{"compound": "sodium barium tantalum oxide NaBa₃TaO₆", "space_group": "R3̄c", "method": "DFT-r2SCAN", "E above hull [meV/atom]": 0.0, "energy of cohesion [eV atom⁻¹]": 5.91, "D_calc [g/cm3]": 6.47, "SOC-corrected formation energy [eV atom⁻¹]": -2.985}
{"compound": "potassium plutonium oxide K₃PuO₄", "space_group": "Cmmm", "method": "r2SCAN+U", "E above hull [meV/atom]": 0.0, "D_calc [g/cm3]": 5.01}
{"compound": "barium bismuth fluoride BaBiF₆", "space_group": "R3̄m", "method": "DFT-r2SCAN", "E above hull [meV/atom]": 97, "energy of cohesion [eV atom⁻¹]": 4.15, "D_calc [g/cm3]": 5.83, "SOC-corrected formation energy [eV atom⁻¹]": -2.878}
{"compound": "cesium thallium lead bromide CsTl₂PbBr₅", "space_group": "Immm", "method": "r2SCAN+rVV10", "E above hull [meV/atom]": 78, "energy of cohesion [eV atom⁻¹]": 2.95, "D_calc [g/cm3]": 5.28, "SOC-corrected formation energy [eV atom⁻¹]": -1.106}
{"compound": "lithium yttrium osmium oxide LiY₂OsO₆", "space_group": "P2₁/c", "method": "DFT-r2SCAN", "E above hull [meV/atom]": 0.0, "energy of cohesion [eV atom⁻¹]": 6.23, "D_calc [g/cm3]": 6.87, "SOC-corrected formation energy [eV atom⁻¹]": -2.733}
{"compound": "LiEuPSe₄", "space_group": "Ama2", "method": "r2SCAN+rVV10", "E above hull [meV/atom]": 70, "energy of cohesion [eV atom⁻¹]": 3.67, "D_calc [g/cm3]": 4.77}
{"compound": "ThPtSn", "space_group": "F-43m", "method": "DFT-r2SCAN", "E above hull [meV/atom]": 0.0, "energy of cohesion [eV atom⁻¹]": 6.14, "D_calc [g/cm3]": 11.55, "SOC-corrected formation energy [eV atom⁻¹]": -1.181}
{"compound": "RaC2O4·H2O", "space_group": "C2/m", "method": "DFT-r2SCAN", "E above hull [meV/atom]": 44, "energy of cohesion [eV atom⁻¹]": 5.22, "D_calc [g/cm3]": 4.42, "SOC-corrected formation energy [eV atom⁻¹]": -1.666}
{"compound": "RhSbSe", "space_group": "Pca2₁", "method": "DFT-r2SCAN", "E above hull [meV/atom]": 0.0, "energy of cohesion [eV atom⁻¹]": 4.14, "D_calc [g/cm3]": 8.36, "SOC-corrected formation energy [eV atom⁻¹]": -0.635, "lab value": "RhSbSe (pyrite type, P213): density 8.56 g/cm³ (298 K, ordered, X-ray density)"}
{"compound": "Ni₆OF₁₁", "space_group": "Amm2", "method": "r2SCAN+U", "E above hull [meV/atom]": 34, "D_calc [g/cm3]": 4.81}
{"compound": "C₄H₁₀Cl₂N₁₀Zn", "space_group": "C2/c", "method": "r2SCAN+rVV10", "E above hull [meV/atom]": 203, "energy of cohesion [eV atom⁻¹]": 4.15, "D_calc [g/cm3]": 1.94}
{"compound": "SrTi(PO₄)₂", "space_group": "C2/c", "method": "DFT-r2SCAN", "E above hull [meV/atom]": 0.0, "energy of cohesion [eV atom⁻¹]": 5.95, "D_calc [g/cm3]": 3.47, "lab value": "density 3.492 g/cm³ (single crystal, 298 K, X-ray density, single-crystal X-ray diffraction)"}
{"compound": "MgFeGeO₄", "space_group": "Imma", "method": "r2SCAN+U", "E above hull [meV/atom]": 0.0, "D_calc [g/cm3]": 4.95}
{"compound": "CoTe₂O₅", "space_group": "Pnma", "method": "r2SCAN+U", "E above hull [meV/atom]": 14, "D_calc [g/cm3]": 5.55, "SOC-corrected formation energy [eV atom⁻¹]": -1.209}
{"compound": "potassium lithium silver selenide K₂LiAgSe₂", "space_group": "Ibam", "method": "r2SCAN+rVV10", "E above hull [meV/atom]": 5, "energy of cohesion [eV atom⁻¹]": 3.11, "D_calc [g/cm3]": 3.93}
{"compound": "HgVTeO₆", "space_group": "C2/c", "method": "DFT-r2SCAN", "E above hull [meV/atom]": 28, "energy of cohesion [eV atom⁻¹]": 4.17, "D_calc [g/cm3]": 6.60, "SOC-corrected formation energy [eV atom⁻¹]": -1.440}